First-principles data

At the r2SCAN level, Sc4IrCu2In in R-3m shows a shear modulus of 42.7 GPa, a Young's modulus of 113 GPa, a Poisson ratio of 0.32, a density of 6.98 g/cm³, a hydrostatic bulk modulus of 103 GPa and a universal anisotropy index of 0.51.

According to r2SCAN, SnB4S7 in Pmn2_1 has a shear modulus of 53.4 GPa, a Young's modulus of 123 GPa, a Poisson ratio of 0.15, a density of 3.28 g/cm³, a hydrostatic bulk modulus of 58.8 GPa and a universal anisotropy index of 0.18.